Calculated properties

GGA-PBE run on Ga2Cd3O6 (R3m, rhombohedral) finished: unit cell volume (hexagonal axes) = 457.7 Å³, number of formula units Z = 3
r²SCAN run on RbZr2(PO4)3 (rubidium zirconium phosphate) (R-3c, rhombohedral) finished: unit cell volume (hexagonal axes) = 1610 Å³, number of atoms in the cell = 108
r2SCAN+D3(BJ) run on BiCaO3 (P21/c, monoclinic) finished: unit cell volume (20 atoms) = 284.1 Å³, volume per atom = 14.21 Å³
r²SCAN run on Mn2NiAuAs2 (P-4m2) finished: unit cell volume = 103.1 Å³, number of atoms in the cell = 6